Computed values

1. CrMn$_{2}$AlN (chromium manganese aluminum nitride) in P4/mmm, No. 123: LDA cell volume (Z = 2) 102.5 Å³, volume per atom 10.25 Å³
2. Na$_{4}$SrF$_{6}$ (sodium strontium fluoride) in R$\bar{3}$c, No. 167: r2SCAN cell volume (hexagonal axes) 1166 Å³, number of atoms in the cell 66
3. Ta-Pd compound TaPd$_{4}$ in I4/m, No. 87: MACE-MPA-0 (machine-learned potential) cell volume 155.8 Å³, number of formula units Z 2
4. Cs$_{2}$Ba$_{2}$Mg$_{3}$(CO$_{3}$)$_{6}$ in R$\bar{3}$, No. 148: r2SCAN cell volume (hexagonal axes, Z = 3) 1279 Å³